Task: estimate the hybrid DFT (HSE06) result for Cr5O2(PO4)2 [P-1].
Answer: computed Eg 3.65 eV

Q: What does hybrid DFT (HSE06) give for Rb₃Ir₂H₉ [P6₃/mmc]?
A: The computed Eg is 3.51 eV.

Q: What does r2SCAN+U give for InCrO₂ [R3̄m]?
A: The computed Eg is 0.00 eV.

Q: What does hybrid DFT (HSE06) give for Mg₃Mn₅O₄(BO₃)₄ [P1]?
A: The computed Eg is 2.18 eV.

Q: What does r2SCAN+D4 give for Cs₅AuSOSe [P4mm]?
A: The computed Eg is 2.03 eV.

Q: What does WC give for the (010) surface of Mg6S5Se [C2/m] (5.5 Å film)?
A: The computed Eg is 0.65 eV.

Task: estimate the hybrid DFT (HSE06) result for KBaHI₂ [P4/nmm].
Answer: computed Eg 4.06 eV

Q: What does DD-r2SCANH give for Sr₂YAuO₆ [Fm3̄m]?
A: The computed Eg is 4.09 eV.

Q: What does DD-r2SCANH give for C₃H₂₀Cl₂N₂O₅Pt [P1̄] (at 1.5 GPa)?
A: The computed Eg is 5.59 eV.

Q: What does hybrid DFT (HSE06) give for Sr₆ScCr(BO₃)₆ [R3̄]?
A: The computed Eg is 5.42 eV.

Q: What does hybrid DFT (HSE06) give for Rh₃IrAl₄ [P4/mmm] (-2% biaxial strain in the (110) plane)?
A: The computed Eg is 0.00 eV.

Q: What does DFT-PBEsol give for TiMoCo₃Pt₃ [P4̄m2] (-0.75% biaxial strain in the (001) plane)?
A: The computed Eg is 0.00 eV.

Q: What does DFT (r2SCAN) give for Nb₂IrPd₂ [Immm]?
A: The computed Eg is 0.00 eV.

Task: estimate the DFT (r2SCAN) result for LiN₃ (lithium azide) [C2/m].
Answer: computed Eg 4.14 eV

Q: What does hybrid DFT (HSE06) give for Ni₆Ga₂In [C2/m]?
A: The computed Eg is 0.00 eV.

Q: What does hybrid DFT (HSE06) give for C₁₄H₂₈Li₄O₂₀ [P1̄]?
A: The computed Eg is 3.73 eV.

Q: What does hybrid DFT (HSE06) give for InGa₂BAsP₃ [Cm]?
A: The computed Eg is 0.94 eV.

Task: estimate the PBE0 result for LiAlSiGeO₆ [P2] (+1% biaxial strain in the (010) plane, other dimensions held).
Answer: computed Eg 6.91 eV

Task: estimate the hybrid DFT (HSE06) result for a random solid solution of Zr₀.₃₇₅Ti₀.₆₂₅O₂ [Pbca].
Answer: computed Eg 4.20 eV

Q: What does hybrid DFT (HSE06) give for PuP₂H₈Cl₆ [Fm3̄m]?
A: The computed Eg is 3.20 eV.

Task: estimate the DFT (r2SCAN) result for Ta2Au2C [R-3m].
Answer: computed Eg 0.00 eV

Task: estimate the DFT (r2SCAN) result for Yb₂Ge₂O₇ (ytterbium digermanate) [Fd3̄m].
Answer: computed Eg 0.81 eV

Q: What does hybrid DFT (HSE06) give for Sr₂GeO₄ (strontium orthogermanate) [Pnma]?
A: The computed Eg is 5.55 eV.

Task: estimate the hybrid DFT (HSE06) result for TiPtHg [P4/nmm] (+2.4% shear strain between [100] and [001]).
Answer: computed Eg 0.00 eV

Task: estimate the DFT (r2SCAN) result for Ba₃MoOSe₄ [C2/m].
Answer: computed Eg 0.00 eV

Task: estimate the vdW-DF3-opt2 result for InAl3As2P2 [Pmm2].
Answer: computed Eg 1.22 eV

Q: What does DFT-PBEsol give for RbNaLiSb [R3m] (remark: doubtful: the gap is so narrow that the bands may be crossed or inverted)?
A: The computed Eg is 0.13 eV.

Task: estimate the r2SCAN+rVV10 result for C₁₂H₈N₂O₄Pd [P2₁/c].
Answer: computed Eg 2.26 eV

Q: What does r2SCAN+SOC give for Au3AgIn3Sn2 [C2221]?
A: The computed Eg is 0.00 eV.

Q: What does DFT (r2SCAN) give for CsSbSe₂ [P2₁/c]?
A: The computed Eg is 1.55 eV.

Q: What does hybrid DFT (HSE06) give for Cd₃ZnTeSe₃ [Cm]?
A: The computed Eg is 1.66 eV.

Task: estimate the DFT (r2SCAN) result for Sr8Rh3TiO16 [I-42m].
Answer: computed Eg 0.00 eV